With r2SCAN meta-GGA, we obtain for Ni₄AuSe₈ (F4̄3m) a mean Bader charge on nickel atoms of 0.51 e, a mean Bader charge on gold atoms of 0.02 e and a mean Bader charge on selenium atoms of -0.26 e. Calculations on Y₂Pd₂Si (C2/c) with r2SCAN meta-GGA yield a C44 of 47.6 GPa, a C55 of 37.7 GPa, a C66 of 46.4 GPa, a C15 of -17.5 GPa, a C25 of 14.1 GPa and a C35 of -4.3 GPa. Calculations on antiperovskite Sc₃InB with r2SCAN meta-GGA yield a volume-normalised absorption cross-section of a small spherical particle in water over 400–700 nm of 14 μm²/μm³ and a volume-normalised absorption cross-section of a small spherical particle in water over 700–1350 nm of 6.9 μm²/μm³. Calculations on C₁₉H₁₁Cl₂F₃N₄O (Cc) with r2SCAN+rVV10 yield a calculated min. direct gap of 3.62 eV. Calculations on TiMo2Ru (I4/mmm) with r2SCAN+SOC yield a mean atomic volume of 15 A^3/atom. With r2SCAN meta-GGA, we obtain for MoCoGa (F4̄3m) a calculated energy of the lowest unoccupied state relative to the highest occupied state of 0.062 eV. With GW (G0W0 from r2SCAN), we obtain for ZnGeAs₂ (I4̄2d) (same cell size and shape as ZnGeP₂) a calculated electronic band gap of 1.4 eV. Experiment gives unstrained ZnGeAs2 (chalcopyrite, I-42d) a band gap of 1.16 eV. Calculations on Ag₄SbTe (P4/mmm) with r2SCAN meta-GGA yield a mean atomic volume of 24 A^3/atom.